With DFT-HSE06, we obtain for NbNiSn (space group F-43m) a lowest optical-branch frequency at the BZ center (negative for an imaginary mode) of 197.5 cm⁻¹.
With DFT-r2SCAN, we obtain for hexagonal La2O3 (space group P-3m1) (+1% uniaxial strain along [1-100]) a lowest optical-branch frequency at the BZ center (negative for an imaginary mode) of 100.7 cm⁻¹, an orientation-averaged phonon thermal conductivity at 300 K of 3.877 W/(m·K), a phonon thermal conductivity κ<sub>ph</sub> in the plane normal to c at 300 K of 3.952 W/(m·K), a c-axis phonon thermal conductivity κ<sub>ph</sub> at T = 300 K of 3.727 W/(m·K) and an isotropic average of the lattice thermal conductivity tensor at 300 K in the absence of isotopic disorder of 3.878 W/(m·K).